When amorphous Ge–As–Se (37 at.% Ge, 23 at.% As and 40 at.% Se) is calculated with r2SCAN+rVV10 (remark: a learned potential made the glass), the vibrational entropy at 300 K is 4.64 k_B per atom and the zero-point vibrational energy is 28.1 meV per atom.
We ran r2SCAN+rVV10 on monoclinic SnZnAg₂Te₃S (space group Cm) and found that its distance to the convex hull is 100 meV per atom, its atomization energy per atom is 3.02 eV/atom, its electronic DOS g(E_F) is 0.006 per eV per atom, its bare Sommerfeld coefficient is 0.120 mJ/(mol K²), its density is 5.82 g/cc and its formation enthalpy with spin-orbit coupling is -0.258 eV/atom.